face-centered cubic nickel by optB86b-vdW -> volume of the conventional unit cell (4 atoms) 42.43 Å³, volume per atom 10.61 Å³
tetragonal Ru2AuAl3 (space group P4/mmm, No. 123) by WC -> volume of the conventional unit cell (6 atoms) 84.45 Å³, volume per atom 14.08 Å³
monoclinic Zn2Y2Cu2As3P (space group Cm, No. 8) by r2SCAN+D3(BJ) -> volume of the conventional unit cell 373.2 Å³, number of atoms in the cell 20
HfTa3Nb4 (space group P4/mmm) by PBEsol -> volume of the conventional unit cell (Z = 1) 143.4 Å³